Calculated properties

hexagonal Hf1 Ni2 Sn1 (P63/mmc, no. 194) | DFT-r2SCAN | convex hull distance ΔE_hull 46 meV per atom | atomisation energy per atom 5.23 eV/atom | density of states at the Fermi level 0.71 per eV per atom | bare linear specific-heat coefficient γ_b 6.64 mJ/(mol K²) | density 11.05 g cm⁻³ | formation energy per atom including spin-orbit coupling -0.500 eV/atom [observed: Hf1 Ni2 Sn1 (AlCu2Mn type, Fm-3m): density = 11.35 g/cm³ (powder, X-ray density); Hf1 Ni2 Sn1 (Heusler, Fm-3m): Sommerfeld coefficient = 6.36 mJ/(mol K²)]
SrRhPd2B (P4/mmm) | DFT-r2SCAN | convex hull distance ΔE_hull 93 meV per atom | atomisation energy per atom 4.83 eV/atom | density of states at the Fermi level 0.20 per eV per atom | bare linear specific-heat coefficient γ_b 2.40 mJ/(mol K²) | density 8.62 g cm⁻³
orthorhombic Ni1 O3 Tl1 (Pnma, no. 62) | r2SCAN+U | convex hull distance ΔE_hull 54 meV per atom | density of states at the Fermi level 0.14 per eV per atom | bare linear specific-heat coefficient γ_b 1.60 mJ/(mol K²) | density 9.62 g cm⁻³ | formation energy per atom including spin-orbit coupling -0.862 eV/atom
monoclinic Ag4 Au3 Mn1 (C2/m, no. 12) | DFT-r2SCAN | convex hull distance ΔE_hull 85 meV per atom | atomisation energy per atom 3.18 eV/atom | density of states at the Fermi level 0.35 per eV per atom | bare linear specific-heat coefficient γ_b 6.48 mJ/(mol K²) | density 13.02 g cm⁻³ | formation energy per atom including spin-orbit coupling -0.063 eV/atom